First-principles data

## Ba2ScZrO5F (space group P4mm)
HSE results
conventional cell volume: 146.4 Å³
number of atoms in the cell: 10

## Sr₂NBr (space group #166)
PET-MAD-S 1.6 (machine-learned potential) results
cell volume (hexagonal axes, 12 atoms): 295.5 Å³

## TiRu₇O₁₆ (space group #71)
r²SCAN results
cell volume (48 atoms): 505.4 Å³
volume per atom: 10.53 Å³

## Ti₂AlC MAX phase (space group #194)
r²SCAN results
unit cell volume (8 atoms): 110.9 Å³
volume per atom: 13.86 Å³

## LiLa₃ (space group #221)
GGA-PBE results
unit cell volume (4 atoms): 134.6 Å³

## PbCN₂ (space group #146)
r2SCAN+rVV10 results
unit cell volume (hexagonal axes, 36 atoms): 520.6 Å³

## GdCu₄In (space group #216)
r²SCAN results
conventional cell volume: 374.2 Å³
number of formula units Z: 4

## Sr3Cu11 (space group Immm)
r2SCAN+rVV10 results
unit cell volume (Z = 2): 495.3 Å³

## FeOCl-type ZrNI
r2SCAN+D4 results
conventional cell volume (Z = 2): 147.8 Å³
volume per atom: 24.63 Å³

## Ti₂GeN (space group #166)
r²SCAN results
cell volume (hexagonal axes): 155.4 Å³
number of formula units Z: 3
volume per atom: 12.95 Å³

## Cs₁₃Pd₅C₁₂ (space group #148)
r²SCAN results
volume of the conventional unit cell (hexagonal axes): 2923 Å³
number of formula units Z: 3

## Th₂PtAu₃ (space group #187)
MACE-MPA-0 (machine-learned potential) results
volume of the conventional unit cell: 136.4 Å³
number of atoms in the cell: 6

## Cu2Sb2S5 (space group P-3m1)
PBE+D3(BJ) results
unit cell volume (9 atoms): 168.7 Å³

## Ag2NiF4 (space group I4/mmm)
r2SCAN+rVV10 results
volume of the unit cell (14 atoms): 183.7 Å³
volume per atom: 13.12 Å³

## WSiGe (space group #59)
PET-MAD-S 1.6 (machine-learned potential) results
conventional cell volume (12 atoms): 170.3 Å³

## Ag₃Sn₄ (space group #12)
GGA-PBEsol results
conventional cell volume (14 atoms): 318.2 Å³